r²SCAN gives monoclinic CuMnF₄ [P2₁/c] a net moment of 4.00 μB/formula unit.
r2SCAN+rVV10 predicts that monoclinic Pb₂B₂O₅ [P2₁/c] has a total magnetic moment of 0.00 μB per formula unit.
HSE06 gives rhombohedral KNa(BF₄)₂ [R32] a magnetic moment of 0.00 μB per formula unit.
r2SCAN+U predicts that monoclinic Ti₃W₂O₁₂ [C2/m] has a net magnetic moment of 0.00 μB/formula unit.
r²SCAN gives orthorhombic MgThO₃ [Pnma] a magnetic moment of 0.00 μB per formula unit.
PBE gives orthorhombic La₃Co₂Ni₁₁Si₂ [Cmmm] (remark: another spin order may be lower) a total magnetic moment of 1.89 μB per formula unit.
HISS predicts that Mn3Fe2Co3 [Pmm2] (remark: another spin order may be lower) has a net moment of 11.74 μB/formula unit.
r²SCAN predicts that orthorhombic NbMn₂B₄ [Immm] has a net moment per formula unit of 4.68 μB.
r²SCAN predicts that trigonal SmZr₂N₃ [P3̄m1] (remark: 4f moments left out) has a total spin moment of 0.00 μB/formula unit.
LDA gives cubic Pb₃₁VSe₃₂ [Pm3̄m] a magnetic moment per formula unit of 2.83 μB.
r²SCAN predicts that tetragonal BaNiSnSe₂S₂ [P4/nbm] has a magnetic moment per formula unit of 0.00 μB.
WC gives tetragonal FePtCoNi₅ [P4/mmm] (remark: another spin order may be lower) a total spin moment of 8.07 μB/formula unit.
HSE06 gives orthorhombic Zn₃MoN₄ [Pmm2] a net moment of 0.00 μB/formula unit.
SOGGA predicts that RhCo4 [R-3m] (remark: another spin order may be lower) has a total magnetic moment per formula unit of 7.37 μB.
r²SCAN predicts that tetragonal Pr₂InH₂ [I4/mmm] (remark: 4f moments left out) has a net moment of 0.00 μB/formula unit.
r2SCAN+rVV10 predicts that trigonal Cd₂SeCl₂ [P3̄m1] has a magnetic moment of 0.00 μB per formula unit.
r2SCAN+rVV10 predicts that Lu2O2Se [I4/mmm] has a total magnetic moment of 0.00 μB/formula unit.
SOGGA gives trigonal Zr₂V₂SSe₇ [P3m1] (remark: another spin order may be lower) a net magnetic moment of 1.68 μB/formula unit.
r²SCAN gives tetragonal Cu₄Zn₅Al [P4/m] a total magnetic moment per formula unit of 0.00 μB.
r2SCAN+rVV10 gives rhombohedral PbGeSe₂ [R3m] a net moment of 0.00 μB per formula unit.
r²SCAN predicts that rhombohedral ZrNTe [R3̄m] has a net moment of 0.00 μB/formula unit.
r²SCAN gives monoclinic CsLaCu₂S₄ [Pc] a magnetic moment of 0.00 μB/formula unit.
r2SCAN+rVV10 gives Hf3Ni3Sb4 [Cm] a total magnetic moment of 0.00 μB per formula unit.
r²SCAN gives monoclinic Fe₇Al₃ [C2/m] a magnetic moment of 17.16 μB/formula unit.
r2SCAN+rVV10 predicts that orthorhombic Ga₄Sb₃As [Pmn2₁] has a net moment of 0.00 μB/formula unit.
r²SCAN predicts that orthorhombic ScZr₂N₂ [Immm] has a net moment of 0.00 μB per formula unit.
PBEsol predicts that orthorhombic Nb₆MoCo₅ [Immm] (remark: another spin order may be lower) has a total spin moment per formula unit of 7.70 μB.
r2SCAN+U gives CuMoF6 [P-1] a magnetic moment of 1.00 μB per formula unit.
r²SCAN gives Au4Ga3Sb3 [P3m1] a net moment of 0.00 μB per formula unit.
revPBE gives cubic CoNi₃V₈ [Pm3̄m] (remark: another spin order may be lower) a net magnetic moment of 1.23 μB/formula unit.
PBE+U gives cubic CdCuAl₄O₈ [F4̄3m] (remark: another spin order may be lower) a total magnetic moment per formula unit of 1.00 μB.
WC+U gives monoclinic Na₄MnNiCl₈ [P2/m] (remark: another spin order may be lower) a total magnetic moment per formula unit of 7.0 μB.